Computed values

C2Mo3P (R32, #155) by LDA → unit-cell volume (hexagonal axes, 18 atoms) 205.8 Å³
CsAu (Cmcm) by GGA-PBEsol → cell volume V (Z = 4) 301.0 Å³
C30H24N4O2 (P1) by r2SCAN+rVV10 → unit cell volume (60 atoms) 567.6 Å³
KLiTe (P4/nmm, #129) by vdW-DF-cx → volume of the unit cell 178.6 Å³, number of atoms in the cell 6, volume per atom 29.77 Å³
LaYB2N2 (Amm2) by r²SCAN → unit cell volume 157.6 Å³, number of formula units Z 2
AlP3Si (Pnma, #62) by r²SCAN → unit cell volume 355.8 Å³, number of atoms in the cell 20
Zr3Tl2N2 (P63mc) by r2SCAN+rVV10 → unit cell volume 238.3 Å³, number of atoms in the cell 14
CuMgNiTi (F-43m, #216) by LDA → volume of the conventional unit cell 210.4 Å³, number of atoms in the cell 16
Al2N6Sc3Y (Pmm2, #25) by MACE-MPA-0 (machine-learned potential) → conventional cell volume 133.2 Å³, number of formula units Z 1
Ge3Y (Cmcm, #63) by r2SCAN+rVV10 → unit cell volume (Z = 4) 326.9 Å³
Cu4Sn2Sr (I4/mcm, #140) by GGA-PBE → conventional cell volume 534.2 Å³, number of atoms in the cell 28
S3Se2Zn5 (Cm, #8) by GGA-PBEsol → cell volume V 408.2 Å³, number of formula units Z 2, volume per atom 20.41 Å³